First-principles data

compound  space group  case  method  remark  result
Ca$_{2}$Au$_{3}$GaAl$_{4}$  P$\bar{4}$m2  (001) surface plane, terminated by Ca over Au and, on the other side, terminated by Al over AuGa  r²SCAN  -  surface energy averaged over both terminations 1.23 J/m²; mean direction-averaged surface stress (tensile positive) 0.2 N/m
Cr3Ga  Pm-3n  (110) surface, ending in 2 Ga over 2 Cr and, on the other side, ending in 2 Cr over Cr  r²SCAN  -  surface energy averaged over both terminations 1.89 J/m²; mean direction-averaged surface stress (tensile positive) 0.8 N/m
MgGa2TeSe3  P1  (001) surface, ending in half a plane of Ga over Te and, on the other side, ending in half a plane of Ga over 2 Se  r2SCAN+rVV10  -  surface energy averaged over both terminations 0.77 J/m²; E − E$_{VBM}$ of occupied surface states 0.55 eV; energy of the lowest unoccupied surface state below the CBM 0.80 eV; mean direction-averaged surface stress (tensile positive) 0.6 N/m
Zr$_{8}$C$_{2}$N  C2/m  (110) surface plane, terminated by N over Zr and, on the other side, terminated by Zr over Zr and Zr  r²SCAN  -  surface energy averaged over both terminations 2.14 J/m²; mean direction-averaged surface stress (tensile positive) 1.9 N/m
MoRu3  Pmmn  (010) surface, ending in 2 Ru over MoRu and, on the other side, ending in MoRu over 2 Ru  r²SCAN  -  surface energy averaged over both terminations 3.22 J/m²; mean direction-averaged surface stress (tensile positive) 2.8 N/m
nickel trifluoride  R$\bar{3}$  (10$\bar{1}$1) surface plane, terminated by F over Ni and, on the other side, terminated by F over F and Ni  r2SCAN+U  The electron affinity lies outside the usual range, so it may be wrong  surface energy averaged over both terminations 0.90 J/m²; E − E$_{VBM}$ of occupied surface states 0.65 eV; mean direction-averaged surface stress (tensile positive) -0.1 N/m
AgCoF$_{5}$  C2/c  (110) surface plane, terminated by a half layer of F over F and F and, on the other side, terminated by a half layer of F over F and 2 Ag  r2SCAN+U  -  surface energy averaged over both terminations 0.53 J/m²; E − E$_{VBM}$ of occupied surface states 0.16 eV; mean direction-averaged surface stress (tensile positive) 0.4 N/m
LiDySn  P6$_{3}$mc  (10$\bar{1}$1) surface plane, terminated by Li over 2 Sn and LiDy$_{4}$ and, on the other side, terminated by Sn over Sn and Li$_{2}$Dy$_{3}$  r²SCAN  -  surface energy averaged over both terminations 1.12 J/m²; mean direction-averaged surface stress (tensile positive) 0.4 N/m